Q: What does DFT (PBEsol) give for AuPd2 (Immm)?
A: The lowest optical-branch frequency at the BZ center (negative for an imaginary mode) is 105.1 1/cm, the isotropically averaged linear thermal expansion coefficient (TEC) at 300 K is 11.04 ×10⁻⁶ K⁻¹, the Grüneisen parameter at 300 K is 2.388, the constant-pressure heat capacity (Cp) at 300 K is 76.35 J/(mol K) and the entropy at 298.15 K is 116.79 J/(mol K).

Task: estimate the DFT (r2SCAN) result for IrSnY₂ (P4/mmm).
Answer: ΔE_hull 93 meV/atom, atomisation energy per atom 5.45 eV/atom, DOS at the Fermi level 0.62 per eV per atom, band-structure Sommerfeld coefficient γ_band 5.84 mJ/(mol K²), mass density 8.68 g cm⁻³ and SOC-corrected formation energy -0.783 eV/atom

Task: estimate the r²SCAN+D4, harmonic, at constant volume result for germanium selenide (GeSe) (Cmcm).
Answer: isochoric heat capacity at 298 K from r2SCAN harmonic lattice dynamics 46.6 J/(mol K)
As measured, GeSe (Pnma) has a heat capacity of 11.949 cal/(mol K) (298 K).

Task: estimate the r²SCAN+rVV10 result for ordered In₀.₅Ga₀.₅Bi (I4̄2d).
Answer: ΔE_hull 6 meV/atom, atomisation energy per atom 2.71 eV/atom, DOS at the Fermi level 0.03 per eV per atom, band-structure Sommerfeld coefficient γ_band 0.16 mJ/(mol K²), mass density 7.25 g cm⁻³ and SOC-corrected formation energy 0.001 eV/atom

Q: What does DFT (r2SCAN) give for AgGaZr (P6̄2m)?
A: The ΔE_hull is 75 meV/atom, the atomisation energy per atom is 4.21 eV/atom, the DOS at the Fermi level is 0.28 per eV per atom, the band-structure Sommerfeld coefficient γ_band is 1.95 mJ/(mol K²) and the mass density is 8.17 g cm⁻³.

Q: What does a learned potential, harmonic, at constant volume, without any electrons' part, on a structure that the potential relaxed and DFT didn't give for CuKSe₃Zr (Cmcm)?
A: The constant-volume heat capacity CV at 298 K (MLIP, harmonic approximation) is 143.4 J/(mol K).

Task: estimate the DFT (r2SCAN) result for ordered CuSb₀.₅As₀.₅ (Amm2).
Answer: ΔE_hull 95 meV/atom, atomisation energy per atom 3.21 eV/atom, DOS at the Fermi level 0.35 per eV per atom, band-structure Sommerfeld coefficient γ_band 1.68 mJ/(mol K²), mass density 6.99 g cm⁻³ and SOC-corrected formation energy 0.093 eV/atom

Q: What does DFT (r2SCAN) give for RuPd4Pt15 (P4/mmm)?
A: The ΔE_hull is 4 meV/atom, the atomisation energy per atom is 5.42 eV/atom, the DOS at the Fermi level is 1.63 per eV per atom, the band-structure Sommerfeld coefficient γ_band is 77.0 mJ/(mol K²), the mass density is 18.94 g cm⁻³ and the SOC-corrected formation energy is -0.027 eV/atom.